{"compound": "C30H32N6O2", "space_group": "P-1, No. 2", "method": "r2SCAN+rVV10", "E(VB) − E(VB−1) [eV]": 0.09}
{"compound": "BaZnO2", "space_group": "Pna21", "method": "r2SCAN", "computed electronic band gap Eg in the nonpolar reference state [eV]": 2.48}
{"compound": "CoCuO4Pd", "space_group": "Imma, No. 74", "method": "r2SCAN+U", "c-axis hole effective mass [m_e]": 3.4, "hole eff. mass (a direction) [m_e]": 5.0, "hole effective mass along [010] [m_e]": 5.5}
{"compound": "ordered Mg2SnS1.5Se1.5", "space_group": "Cm, No. 8", "method": "MACE-MPA-0 (machine-learned potential)", "shear modulus (VRH average) [GPa]": 23.59, "VRH Young's modulus [GPa]": 61.08, "νH": 0.294, "longitudinal wave velocity of the polycrystalline aggregate [km/s]": 4.413, "vt (polycrystal) [km/s]": 2.382, "elastic Debye temperature θD [K]": 281.6}
{"compound": "BaCu2SnTe4", "space_group": "I222", "method": "r2SCAN+rVV10", "minimum copper–tellurium bond distance d_min [Å]": 2.47, "minimum tin–tellurium bond distance d_min [Å]": 2.77, "minimum barium–tellurium bond distance d_min [Å]": 3.59}
{"compound": "Hf2CuAl3", "space_group": "P63/mmc", "method": "r2SCAN", "CIE 1976 lightness": 78, "color coordinate a*": -1, "CIELAB b*": 3, "C*ab": 3}
{"compound": "CaIn2P2", "space_group": "P63/mmc", "method": "HSE06 with spin-orbit coupling where it matters, at 300 K", "conduction-band DOS effective mass from HSE06 [m_e]": 0.59}
{"compound": "Ag3NO3Se", "space_group": "R3c, No. 161", "system": "Ag_i defect", "method": "a hydrogen-like model (on r2SCAN's band mass)", "remark": "a hydrogen-like estimate", "donor level below the CBM [eV]": 0.08, "depth of the defect's deepest level from the nearer band edge [eV]": 0.08}
{"compound": "Au2F8Zn", "space_group": "P4/mcc, No. 124", "method": "r2SCAN shifted to the HSE06 gap", "ordinary-ray index of refraction at a wavelength of 589 nm": 1.69, "RI at 589 nm (along c)": 1.81}
{"compound": "hexagonal SrAg5 (10-10)/trigonal SrZn2P2 (0001)", "method": "r2SCAN+rVV10", "remark": "this method failed a lab check: work of separation", "ideal work of separation [J/m²]": 1.10}
{"compound": "La7Ir4Pd", "space_group": "Cm", "method": "r2SCAN", "density of states at the Fermi level with spin-orbit coupling [per eV per atom]": 0.65}
{"compound": "B1 yttrium monophosphide", "system": "p-type conduction", "method": "r2SCAN + SOC", "remark": "The undoped crystal's own electrons and holes change the coefficient by 10 μV/K or more up to 10²⁰ per cm³ at 300 K, up to 10²⁰ at 600 K and up to 10²¹ at 900 K, and the second set's often at heavier doping and lower temperature too. Those values, of which some even have their sign reversed, hang on the overlap, and on giving electrons and holes the same relaxation time. r2SCAN can close a real gap. HSE06 gives these bands no gap", "thermopower at 900 K for a doping level of 1e+18 cm⁻³ [μV K⁻¹]": -16, "thermopower at 900 K for a doping level of 1e+19 cm⁻³ [μV K⁻¹]": -15, "thermopower at 900 K for a doping level of 1e+20 cm⁻³ [μV K⁻¹]": -9, "thermopower at 900 K for a doping level of 1e+21 cm⁻³ [μV K⁻¹]": 43}
{"compound": "AgGaSTe", "space_group": "I2_12_12_1, No. 24", "method": "DSH", "computed E_gap [eV]": 1.84}
{"compound": "H8MnNa3", "space_group": "I-42m, No. 121", "method": "r2SCAN shifted to the HSE06 gap", "optical absorption edge at 1 μm⁻¹ (direct transitions only) [eV]": 4.06, "computed E_onset − Eg [eV]": 0.63, "optical absorption edge at 10 μm⁻¹ (direct transitions only) [eV]": 6.14, "direct optical absorption coefficient α at λ = 589 nm [per μm]": 0.00, "theoretical maximum power conversion efficiency of a 0.5 μm thick solar cell from direct absorption [%]": 0.0}
{"compound": "F6GaRb2Tl", "space_group": "Fm-3m, No. 225", "method": "r2SCAN shifted to the HSE06 gap", "zero-frequency electronic refractive index": 1.57, "electronic dielectric constant": 2.46, "optical constant n at 589 nm": 1.59, "Abbe value": 42, "optical absorption edge at 1 μm⁻¹ (direct transitions only) [eV]": 6.15, "computed E_onset − Eg [eV]": 0.46}
{"compound": "BCaN3Sr2", "space_group": "P4/mmm, No. 123", "method": "r2SCAN + SOC", "valence-band spin-splitting energy [meV]": 0.00, "VB spin-splitting coefficient α [eV Å]": 0.00, "energy separation of the spin-split conduction bands [meV]": 0.00, "CB spin-splitting coefficient α [eV Å]": 0.00}
{"compound": "GaBi (gallium bismuthide)", "space_group": "P4/nmm, No. 129", "method": "r2SCAN+rVV10", "Ga 4s projected DOS at the Fermi level (states/eV per Ga atom)": 0.064, "Ga 4p projected DOS at the Fermi level (states/eV per Ga atom)": 0.16, "Bi 6s projected DOS at the Fermi level (states/eV per Bi atom)": 0.031, "Bi 6p projected DOS at the Fermi level (states/eV per Bi atom)": 0.35}
{"compound": "Fe4P12Pa", "space_group": "Im-3, No. 204", "method": "r2SCAN", "DOS effective mass md* of the conduction band [m_e]": 5.8, "NC (300 K) [cm⁻³]": 3.5e+20, "gap to the next-higher conduction band in the same spin channel [eV]": 0.00, "energy separation to the opposite-spin conduction band minimum [eV]": 0.14, "hole effective mass [m_e]": 2.4, "density-of-states mass md* for holes [m_e]": 1.7}
{"compound": "As3Ca3Ga", "space_group": "Pnma, No. 62", "method": "HSE06", "computed minimum vertical gap between the valence and conduction bands [eV]": 1.00}
{"compound": "AlAuCa", "space_group": "P4/nmm, No. 129", "method": "PBEsol", "volume per atom [Å³/atom]": 21.7}
{"compound": "Na2PaS6U2", "space_group": "C2/m, No. 12", "method": "r2SCAN+rVV10", "Na-site Vzz [×10²¹ V/m²]": -0.106, "sodium electric field gradient (EFG) asymmetry parameter": 0.11, "size of the Na NMR quadrupolar coupling CQ [MHz]": 0.267, "highest ν_NQR(Na) [MHz]": 0.134}
{"compound": "Ta2Nb3Au", "space_group": "Cmmm", "method": "r2SCAN", "unit-cell parameter a [Å]": 4.655, "b lattice parameter [Å]": 13.49, "cell length c [Å]": 3.399, "density ρ [g/cm³]": 13.03, "average nearest-neighbor distance ⟨dNN⟩ [Å]": 2.808}
{"compound": "In3N4Zr6", "space_group": "P6_3/mmc, No. 194", "method": "r2SCAN", "volume per atom [Å³/atom]": 16.3}
{"compound": "Ba3Al2S6", "space_group": "C2/c", "system": "at 600 K", "method": "r2SCAN+rVV10", "upper cut-off frequency enclosing 50% of the integrated spectral thermal conductivity κ(ω) for 100 nm grains [cm^-1]": 34, "upper cut-off frequency enclosing 90% of the integrated spectral thermal conductivity κ(ω) for 100 nm grains [cm^-1]": 161}